First-principles data

1. FeTiTa (#74): DFT (PBEsol) unit-cell volume (12 atoms) 172.4 Å³
2. otavite (CdCO3) (#167): rVV10 unit cell volume (hexagonal axes, Z = 6) 354.9 Å³, volume per atom 11.83 Å³
3. C5H4Br2OS2 (#15): HSE06+D3(BJ) cell volume V 831.2 Å³, number of formula units Z 4
4. AlHo2S (#166): r2SCAN+rVV10 volume of the conventional unit cell (hexagonal axes) 274.9 Å³, number of formula units Z 3, volume per atom 22.91 Å³
5. NiTeO4 (#14): PBE+U unit cell volume 137.3 Å³, number of atoms in the cell 12
6. TiRu2RhAl2 (Cmmm): PET-OMat-S (machine-learned potential) volume of the conventional unit cell (Z = 2) 167.0 Å³
7. SrBeO4H4 (#4): r2SCAN+rVV10 cell volume V (Z = 2) 174.8 Å³
8. Ni3VP3 (#55): DFT (PBEsol) unit cell volume 338.8 Å³, number of formula units Z 4